[r2SCAN] Zr3Zn3N (Fd-3m, cubic): rigidity modulus = 87 GPa, E = 215 GPa
[r2SCAN] Ca2InTaO6 (P2_1/c, monoclinic): rigidity modulus = 84.7 GPa, E = 217 GPa, transverse contraction ratio = 0.28, ρ = 6.28 g/cm³, bulk modulus of elasticity = 164 GPa, universal elastic anisotropy (A_U) = 0.06
[r2SCAN+rVV10] Ac4N2Te2S (C2/m): rigidity modulus = 28.5 GPa, E = 72.5 GPa, transverse contraction ratio = 0.27, ρ = 7.74 g/cm³, bulk modulus of elasticity = 52.4 GPa, universal elastic anisotropy (A_U) = 0.28
[r2SCAN] V12AlSn3 (Pmmm): rigidity modulus = 69.8 GPa, E = 174 GPa, transverse contraction ratio = 0.25, ρ = 6.69 g/cm³, bulk modulus of elasticity = 116 GPa, universal elastic anisotropy (A_U) = 0.16
[r2SCAN] MnNi6Zn (P-6m2, hexagonal): rigidity modulus = 78.2 GPa, E = 206 GPa, transverse contraction ratio = 0.31, ρ = 8.80 g/cm³, bulk modulus of elasticity = 185 GPa, universal elastic anisotropy (A_U) = 0.31
[r2SCAN] CuPtO2 (Pmmm, orthorhombic): rigidity modulus = 31 GPa, E = 87 GPa
[r2SCAN] MnFe3Co4 (Im-3m, cubic): rigidity modulus = 125 GPa, E = 311 GPa
[r2SCAN+rVV10] C12H10I3N2Sb (P-1): rigidity modulus = 7.2 GPa, E = 18.9 GPa, transverse contraction ratio = 0.30, ρ = 2.77 g/cm³, bulk modulus of elasticity = 11.2 GPa, universal elastic anisotropy (A_U) = 11
[r2SCAN] LaTiNbO6 (P312, trigonal): rigidity modulus = 56 GPa, E = 148 GPa
[r2SCAN] Y3Ir2AgIn3 (P-62m, hexagonal): rigidity modulus = 37.4 GPa, E = 100 GPa, transverse contraction ratio = 0.34, ρ = 9.38 g/cm³, bulk modulus of elasticity = 102 GPa, universal elastic anisotropy (A_U) = 0.82
[r2SCAN] LaHf3N4 (P6_3/mmc, hexagonal): rigidity modulus = 145.9 GPa, E = 357 GPa
[r2SCAN+rVV10] ZnIn2S4 (P6_3mc, hexagonal): rigidity modulus = 20.8 GPa, E = 55.1 GPa, transverse contraction ratio = 0.32, ρ = 4.42 g/cm³, bulk modulus of elasticity = 49.2 GPa, universal elastic anisotropy (A_U) = 1.2 [experimental value: ZnIn2S4 (layered hexagonal): density 4.38 g/cm³]